Calculated properties

compound  space group  functional  unit cell volume [Å³]  number of atoms in the cell
Ga2AlN3  I-4m2  PBEsol+D3(BJ)  132.1  12